DFT results

Task: estimate the r²SCAN result for Mg6AuIn (P4/mmm).
Answer: D(E_F) with spin-orbit interaction 0.33 per eV per atom

Task: estimate the r²SCAN result for YAu2Zn5 (Immm).
Answer: D(E_F) with spin-orbit interaction 0.34 per eV per atom